## strontium zirconium titanium oxide (Sr2ZrTiO6) (Fm-3m, no. 225)
vdW-DF3-opt2 results
cell volume V (40 atoms): 522.1 Å³
volume per atom: 13.05 Å³

## Zr2PtAu (P21/m)
r²SCAN results
conventional cell volume: 158.6 Å³
number of formula units Z: 2